Calculated properties

| crystal | space group | method | remark | result |
|---|---|---|---|---|
| strontium tin telluride (SrSn3Te4) | P4/mmm | r2SCAN+rVV10 | - | atomic volume 33 Å3/atom |
| calcium copper oxide (CaCu2O4) | I4_1/amd | HSE06 | - | calculated bandgap energy 2.6 eV |
| Sn3I4Cl2 | Pnma | rev-vdW-DF2 | - | atomic volume 34 Å3/atom |
| ordered Sr0.5Ca0.5Sn | Pmc2_1 | r2SCAN | metallic, and in good metals electrons carry most of the heat | B/G 1.56; longitudinal acoustic velocity 3.89 km s⁻¹; transverse acoustic velocity 2.29 km s⁻¹; average acoustic velocity 2.53 km s⁻¹; Debye temperature T_D 236 K; κ_L,min 0.46 W m⁻¹ K⁻¹ |